Calculated properties

formula & space group & method & result \\
\hline
orthorhombic Hf₆ZnAl₅ & Cmmm, no. 65 & r²SCAN & unit cell volume (24 atoms) 441.6 Å³ \\
rhombohedral Hf₃O & R32, no. 155 & r²SCAN & cell volume V (hexagonal axes, Z = 12) 822.2 Å³; volume per atom 17.13 Å³ \\
tetragonal V₂CrRh₉ & P4/mmm, no. 123 & PBEsol & unit-cell volume 158.2 Å³; number of formula units Z 1; volume per atom 13.19 Å³ \\
triclinic C₈H₂₀Ga₂O₂ & P1̄, no. 2 & r²SCAN+rVV10 & unit cell volume 591.4 Å³; number of formula units Z 2 \\
hexagonal MoWTe₄ & P6̄m2, no. 187 & rVV10 & volume of the conventional unit cell (6 atoms) 159.6 Å³ \\
orthorhombic WRuO₄ & Cmmm, no. 65 & PET-OMAD-S (machine-learned potential) & unit cell volume (Z = 2) 129.1 Å³ \\
tetragonal BaPtPb₃ & I4mm, no. 107 & r²SCAN+SOC & cell volume V 298.6 Å³; number of atoms in the cell 10 \\
orthorhombic zinc silicon nitride & Pna2₁, no. 33 & CHGNet 0.3.0 (machine-learned potential) & conventional cell volume 169.0 Å³; number of formula units Z 4; volume per atom 10.56 Å³ \\
cubic ZrTaCl₆ & Fm3̄m, no. 225 & PBE & unit cell volume 942.7 Å³; number of atoms in the cell 32 \\
monoclinic Mg₂GaSbN₄ & Pm, no. 6 & BEEF-vdW & conventional cell volume 107.2 Å³; number of atoms in the cell 8 \\
cubic LaYAgZn & F4̄3m, no. 216 & PET-OMat-S (machine-learned potential) & unit cell volume 410.9 Å³; number of formula units Z 4 \\
triclinic Zn₆Se₃Te₂S & P1, no. 1 & MACE-MPA-0 (machine-learned potential) & cell volume (Z = 1) 272.1 Å³ \\